calcium magnesium nitride (CaMg2N2) [#164] (bands: r2scan, direction: fastest, kelvin: 300, field: 300, length: 50) was studied in Monte Carlo on r²SCAN's valleys, where its peak electron drift velocity equals 1.60 10⁷ cm/s, its electric field to reach 90% of the maximum electron drift velocity equals 460 kV/cm, its drift velocity of electrons in an electric field of 300 kV/cm equals 1.31 10⁷ cm/s, its average carrier energy for electrons under a 300 kV/cm applied field equals 0.221 eV, its average electron velocity over the first 50 nm at 300 kV/cm equals 1.59 10⁷ cm/s and its electron mobility parallel to the electric field (Monte Carlo) equals 290 cm² V⁻¹ s⁻¹.
ZnBeS2 [#26] (bands: hse06, direction: fastest, kelvin: 300, field: 100, length: 50) was studied in ensemble Monte Carlo (on r²SCAN's valleys corrected by HSE06) (remark: with couplings borrowed from higher states), where its peak electron drift velocity equals 1.28 10⁷ cm/s, its electric field to reach 90% of the maximum electron drift velocity equals 120 kV/cm, its (v_peak − vd(2E_peak))/v_peak for electrons equals 9 %, its drift velocity of electrons in an electric field of 100 kV/cm equals 1.09 10⁷ cm/s, its average carrier energy for electrons under a 100 kV/cm applied field equals 0.075 eV and its average electron velocity over the first 50 nm at 100 kV/cm equals 1.05 10⁷ cm/s.
CaGa2Sb2O7 [#155] (bands: hse06, direction: fastest, kelvin: 300, field: 20, length: 50, deformation: 0.5) was studied in ensemble Monte Carlo (on r²SCAN's valleys corrected by HSE06, with an input set by hand) (remark: with an input chosen by hand, with couplings borrowed from higher states, still rising where the simulation ends), where its peak electron drift velocity equals 0.72 10⁷ cm/s.
Within ensemble Monte Carlo (on r²SCAN's valleys corrected by HSE06), Hg4Zn3Se2S5 [#5] (bands: hse06, direction: fastest, kelvin: 300, field: 100, length: 50) is found to have a peak electron drift velocity of 2.04 10⁷ cm/s, an electric field to reach 90% of the maximum electron drift velocity of 22 kV/cm, an average electron velocity over the first 50 nm at 100 kV/cm of 3.73 10⁷ cm/s and an electron mobility parallel to the electric field (Monte Carlo) of 970 cm² V⁻¹ s⁻¹.